Computed values

r2SCAN run on Pd8NbTi (space group P4/m), at 2 GPa finished: ΔV/V_0 = -0.998 %